DFT results

CrTaAs2 (P-3m1) was studied in r²SCAN, where its volume of the unit cell (4 atoms) equals 69.54 Å³.